Simulation summary

C12H12CoN4O4 in C2/c; r2SCAN+rVV10 shifted to the HSE06 gap; refractive index at long wavelengths 1.72; electronic permittivity 2.96; refractive index at 589 nm 1.75; birefringence at long wavelengths 0.170; birefringence at 589 nm 0.185; Abbe number 29
BCsNa₂S₂Se in Pmmn; r2SCAN+rVV10 shifted to the HSE06 gap; refractive index at long wavelengths 1.94; electronic permittivity 3.77; refractive index at 589 nm 2.01; birefringence at long wavelengths 0.212; birefringence at 589 nm 0.253; Abbe number 18
LaPm₂Rb₃Te₆ in C2/m; r2SCAN+rVV10 shifted to the HSE06 gap; refractive index at long wavelengths 2.46; electronic permittivity 6.03; refractive index at 589 nm 2.76; birefringence at long wavelengths 0.159; birefringence at 589 nm 0.287; onset of direct absorption at 1 per μm 2.69 eV
BiCl₈Mn₂Na in P2/m; r2SCAN+U+rVV10 shifted to the HSE06 gap; refractive index at long wavelengths 1.95; electronic permittivity 3.78; refractive index at 589 nm 2.01; birefringence at long wavelengths 0.029; birefringence at 589 nm 0.030; Abbe number 20
K₂Se₅Sn₂ in C2/c; r2SCAN+rVV10 shifted to the HSE06 gap; refractive index at long wavelengths 2.58; electronic permittivity 6.68; refractive index at 589 nm 3.10; birefringence at long wavelengths 0.229; birefringence at 589 nm 0.577; onset of direct absorption at 1 per μm 1.98 eV
Eu(NH3)(BH4)2 in Pnma; r2SCAN shifted to the HSE06 gap; refractive index at long wavelengths 1.66; electronic permittivity 2.77; refractive index at 589 nm 1.69; birefringence at long wavelengths 0.007; birefringence at 589 nm 0.011; Abbe number 27
Rb₂Be(SO₄)₂·2H₂O in P2₁/c; r2SCAN shifted to the HSE06 gap; refractive index at long wavelengths 1.50; electronic permittivity 2.26; refractive index at 589 nm 1.51; birefringence at long wavelengths 0.008; birefringence at 589 nm 0.008; Abbe number 88
andremeyerite BaFe₂O₇Si₂; r2SCAN+U shifted to the HSE06 gap; refractive index at long wavelengths 1.76; electronic permittivity 3.09; refractive index at 589 nm 1.78; birefringence at long wavelengths 0.018; birefringence at 589 nm 0.023; Abbe number 40 [lab value: refractive index = 1.74 (andremeyerite, single crystal, at 589 nm, least principal value, natural crystal, minor Mn and Mg)]
F₃Fe₄O₅ in Pc; r2SCAN+U shifted to the HSE06 gap; refractive index at long wavelengths 2.39; electronic permittivity 5.69; refractive index at 589 nm 3.31; birefringence at long wavelengths 0.294; birefringence at 589 nm 1.083; onset of direct absorption at 1 per μm 2.11 eV
BiO₈RbSe₂ in P3̄; r2SCAN shifted to the HSE06 gap + SOC; refractive index at long wavelengths 1.79; electronic permittivity 3.22; refractive index at 589 nm 1.84; birefringence at long wavelengths 0.050; birefringence at 589 nm 0.055; Abbe number 25
C₂H₆O₂ in P2₁2₁2₁; r2SCAN+rVV10 shifted to the HSE06 gap; refractive index at long wavelengths 1.53; electronic permittivity 2.35; refractive index at 589 nm 1.54; birefringence at long wavelengths 0.013; birefringence at 589 nm 0.013; Abbe number 81
Cu₂F₈LiLu in I422; r2SCAN shifted to the HSE06 gap; refractive index at long wavelengths 1.52; electronic permittivity 2.30; refractive index at 589 nm 1.53; birefringence at long wavelengths 0.032; birefringence at 589 nm 0.035; Abbe number 81
CoFe2V3(PO4)6 in P1; r2SCAN+U shifted to the HSE06 gap; refractive index at long wavelengths 2.00; electronic permittivity 4.01; refractive index at 589 nm 2.16; birefringence at long wavelengths 0.035; birefringence at 589 nm 0.187; onset of direct absorption at 1 per μm 1.31 eV
Ac₂IKO₈ in P2/m; r2SCAN shifted to the HSE06 gap; refractive index at long wavelengths 1.89; electronic permittivity 3.56; refractive index at 589 nm 1.92; birefringence at long wavelengths 0.016; birefringence at 589 nm 0.017; Abbe number 40
CaO₁₂Pd₃Ti₄ in Im3̄; r2SCAN shifted to the HSE06 gap; refractive index at long wavelengths 2.65; electronic permittivity 7.02; refractive index at 589 nm 2.97; onset of direct absorption at 1 per μm 2.22 eV; computed onset above band gap 0.08 eV; onset of direct absorption at 10 per μm 2.48 eV
K₃MnTe₆Zr₂ in C2/m; r2SCAN+rVV10 shifted to the HSE06 gap; refractive index at long wavelengths 3.05; electronic permittivity 9.28; refractive index at 589 nm 2.80; birefringence at long wavelengths 0.665; birefringence at 589 nm 1.110; onset of direct absorption at 1 per μm 0.77 eV
AcCl₆Fr₂Li in Fm3̄m; r2SCAN+rVV10 shifted to the HSE06 gap; refractive index at long wavelengths 1.72; electronic permittivity 2.96; refractive index at 589 nm 1.75; Abbe number 45; onset of direct absorption at 1 per μm 6.62 eV; computed onset above band gap 0.23 eV
RbBiSnBr6 in P312; r2SCAN shifted to the HSE06 gap + SOC; refractive index at long wavelengths 2.08; electronic permittivity 4.33; refractive index at 589 nm 2.23; birefringence at long wavelengths 0.024; birefringence at 589 nm 0.043; onset of direct absorption at 1 per μm 2.54 eV
C₂₆H₃₆N₂O₄ in P1̄; r2SCAN+rVV10 shifted to the HSE06 gap; refractive index at long wavelengths 1.74; electronic permittivity 3.04; refractive index at 589 nm 1.80; birefringence at long wavelengths 0.345; birefringence at 589 nm 0.409; Abbe number 17
Fe₃LaO₉Sr₂ in P3̄m1; r2SCAN+U shifted to the HSE06 gap; refractive index at long wavelengths 3.89; electronic permittivity 15.2; refractive index at 589 nm 1.74; birefringence at long wavelengths 1.086; birefringence at 589 nm 0.055; onset of direct absorption at 1 per μm 0.67 eV
C₂₀H₁₅FN₂O₂ in P1̄; r2SCAN+rVV10 shifted to the HSE06 gap; refractive index at long wavelengths 1.84; electronic permittivity 3.39; refractive index at 589 nm 1.91; birefringence at long wavelengths 0.513; birefringence at 589 nm 0.600; Abbe number 15
Cs₄PaSe₄ in I4̄2m; r2SCAN+rVV10 shifted to the HSE06 gap; refractive index at long wavelengths 1.88; electronic permittivity 3.52; refractive index at 589 nm 1.93; birefringence at long wavelengths 0.011; birefringence at 589 nm 0.012; Abbe number 20
BiPu₂Rb₃Se₆ in C2/m; r2SCAN+rVV10 shifted to the HSE06 gap; refractive index at long wavelengths 2.29; electronic permittivity 5.26; refractive index at 589 nm 2.41; birefringence at long wavelengths 0.181; birefringence at 589 nm 0.239; onset of direct absorption at 1 per μm 2.82 eV
BaF₅Pu in P4/mmm; r2SCAN shifted to the HSE06 gap; refractive index at long wavelengths 1.60; electronic permittivity 2.54; refractive index at 589 nm 1.61; birefringence at long wavelengths 0.033; birefringence at 589 nm 0.036; Abbe number 86
AgO₈RbTc₂ in C2/m; r2SCAN shifted to the HSE06 gap; refractive index at long wavelengths 2.04; electronic permittivity 4.16; refractive index at 589 nm 2.13; birefringence at long wavelengths 0.126; birefringence at 589 nm 0.185; Abbe number 14
F₅Mn₆O₇ in P1; r2SCAN+U shifted to the HSE06 gap; refractive index at long wavelengths 2.55; electronic permittivity 6.51; refractive index at 589 nm 2.39; birefringence at long wavelengths 0.193; birefringence at 589 nm 0.712; onset of direct absorption at 1 per μm 1.46 eV
CoF₆Pt in R3̄; r2SCAN+U shifted to the HSE06 gap; refractive index at long wavelengths 1.80; electronic permittivity 3.26; refractive index at 589 nm 1.86; birefringence at long wavelengths 0.033; birefringence at 589 nm 0.046; Abbe number 17
RbVP₂O₇ (rubidium vanadium(III) diphosphate) in P2₁/c; r2SCAN+U shifted to the HSE06 gap; refractive index at long wavelengths 1.65; electronic permittivity 2.72; refractive index at 589 nm 1.67; birefringence at long wavelengths 0.049; birefringence at 589 nm 0.057; Abbe number 37
Cl₆GaRbZr in P3̄1c; r2SCAN+rVV10 shifted to the HSE06 gap; refractive index at long wavelengths 1.84; electronic permittivity 3.39; refractive index at 589 nm 1.92; birefringence at long wavelengths 0.113; birefringence at 589 nm 0.164; Abbe number 12
Ag₂Na₂Se₄Th in C2/m; r2SCAN+rVV10 shifted to the HSE06 gap; refractive index at long wavelengths 2.55; electronic permittivity 6.49; refractive index at 589 nm 2.82; birefringence at long wavelengths 0.092; birefringence at 589 nm 0.165; onset of direct absorption at 1 per μm 2.21 eV
B₄Fr₂O₉Si in C2; r2SCAN shifted to the HSE06 gap; refractive index at long wavelengths 1.61; electronic permittivity 2.58; refractive index at 589 nm 1.62; birefringence at long wavelengths 0.022; birefringence at 589 nm 0.023; Abbe number 76
Pr₄S₁₂Si₃ in R3c; r2SCAN shifted to the HSE06 gap; refractive index at long wavelengths 2.46; electronic permittivity 6.06; refractive index at 589 nm 2.59; birefringence at long wavelengths 0.009; birefringence at 589 nm 0.008; Abbe number 15